Simulation summary

When PdMgY2O5 (P42/mmc, tetragonal) is calculated with r²SCAN, the unit-cell volume is 220.7 Å³ and the number of formula units Z is 2.

When InBiO2 (R-3m) is calculated with SG4, the conventional cell volume (hexagonal axes, 12 atoms) is 200.4 Å³.

We ran SevenNet-l3i5 (machine-learned potential) on Bi4S3OTe2 (C222) and found that its unit-cell volume is 521.9 Å³ and its number of formula units Z is 2.

When AlB5N5P (Cm, monoclinic) is calculated with GFN1-xTB (tight binding), the unit cell volume is 289.4 Å³ and the number of formula units Z is 2.

We ran PBEsol on ZnIrF6 (P-31c) and found that its unit cell volume is 197.1 Å³ and its number of atoms in the cell is 16.

We ran PBEsol on MgBeGe2N4 (Ama2, orthorhombic) and found that its volume of the conventional unit cell is 336.7 Å³ and its number of formula units Z is 4.

When ZrV3P2 (I4mm) is calculated with PET-OMat-S (machine-learned potential), the volume of the conventional unit cell is 170.8 Å³, the number of atoms in the cell is 12 and the volume per atom is 14.23 Å³.

When CuRhSrGe2 (I-4m2, tetragonal) is calculated with PBEsol, the unit-cell volume is 184.5 Å³ and the number of formula units Z is 2.